Sr₂MnZn₂As₂O₂ in I4/mmm, no. 139 by r2SCAN + spin-orbit coupling → MAE/V -0.13 MJ/m³, MCA energy -0.13 meV per magnetic atom
Y₂ZnCrO₆ in P1̄, no. 2 by r2SCAN + spin-orbit coupling → MAE/V 0.051 MJ/m³, MCA energy 0.035 meV per magnetic atom, spin magnetisation 0.21 T
FeCo₄Ir in P4/mmm, no. 123 by r2SCAN + spin-orbit coupling → MAE/V 11.5 MJ/m³, MCA energy 1.0 meV per magnetic atom, μ₀H_a 15 T, hardness parameter κ 1.97, theoretical maximum energy product 737 kJ/m³, spin magnetisation 1.93 T
Rb₂Fe₄O₇ in P3̄1m, no. 162 by r2SCAN + spin-orbit coupling → MAE/V 0.080 MJ/m³, MCA energy 0.021 meV per magnetic atom